compound; space group; method; result
monoclinic Cl6Cu4FV; #8; hybrid DFT (HSE06); sizes of the largest moments within atomic spheres (V) 1.85 μB
triclinic Fe5O16P4; #2; hybrid DFT (HSE06); "sizes of the largest moments within atomic spheres (Fe) 4.05 μB; sizes of the largest moments within atomic spheres (O) 0.12 μB"